Simulation summary

[r2SCAN+rVV10] Y4GeTe3 [Cmmm, no. 65]: calculated band gap with spin-orbit coupling = 0.00 eV
[r2SCAN+rVV10] InBiS2 [P21/m, no. 11]: calculated band gap with spin-orbit coupling = 0.00 eV